PbCu2O2(OH)2 in Cc by r2SCAN => unit cell volume (36 atoms) 429.1 Å³, volume per atom 11.92 Å³